We ran r2SCAN+U on Sr5Ca3Mn6Fe2O24 (Pm) and found that its ΔE_hull is 41 meV atom⁻¹, its electronic DOS g(E_F) is 0.06 per eV per atom, its bare linear specific-heat coefficient γ_b is 6.0 mJ/(mol K²) and its mass density is 5.27 g cm⁻³.
When tetragonal Cu₃AsO₄ (I4̄2m) is calculated with DFT (r2SCAN), the ΔE_hull is 157 meV atom⁻¹, the cohesive energy is 3.96 eV/atom, the electronic DOS g(E_F) is 0.25 per eV per atom, the bare linear specific-heat coefficient γ_b is 4.72 mJ/(mol K²) and the mass density is 5.71 g cm⁻³.